Calculated properties

Compound & Space group & Functional & Phononic thermal conductivity κ$_{ph}$ parallel to the crystallographic a axis at 300 K from the BTE at the r2SCAN level [W m⁻¹ K⁻¹] & b-axis κ$_{l}$ at T = 300 K obtained by solving the BTE with the r²SCAN functional [W m⁻¹ K⁻¹] & c-axis κ$_{lat}$ at 300 K from first-principles Boltzmann transport (r²SCAN) [W m⁻¹ K⁻¹] & Mean free path above which phonons carry half of the heat at 300 K (Boltzmann transport, r²SCAN) [nm] & r2SCAN-BTE orientationally averaged lattice thermal conductivity at 300 K in the isotopically pure limit [W m⁻¹ K⁻¹] & r2SCAN BTE 4ph share of heat-carrying phonon scattering at T = 300 K [%] \\
\hline
ScInO3 & P63cm & r2SCAN meta-GGA & 2.25 & 2.25 & 3.65 & 21.5 & 2.73 & 9.7 \\
MgGa$_{2}$Te$_{4}$ & I-4 & r2SCAN meta-GGA & 3.92 & 3.92 & 5.55 & 82.1 & 4.57 & 8.5 \\
Ca2In2S5 & P-3m1 & r2SCAN+rVV10 & 10.59 & 10.59 & 1.89 & 39.4 & 7.75 & 12.0 \\
Ag2CdGeTe2Se2 & C2 & r2SCAN meta-GGA & 0.58 & 0.67 & 0.68 & 25.6 & 0.64 & 29.5 \\